Computed values

PBEsol+DMFT gives hexagonal AuPd (No. 187) a linear specific heat coefficient γ of 2.096 mJ/(mol K²).

PBEsol+DMFT gives ZrVSb (I4/mmm) a linear specific heat coefficient γ of 5.151 mJ/(mol K²).

PBEsol+DMFT gives orthorhombic FeTi2Si2 (No. 71) (+1.5% shear strain between [001] and [010]) a linear specific heat coefficient γ of 10.740 mJ/(mol K²).

PBEsol+DMFT gives hexagonal HoCo3B2 (No. 191) (+3% uniaxial strain along [11-20], other dimensions held) a linear specific heat coefficient γ of 9.462 mJ/(mol K²).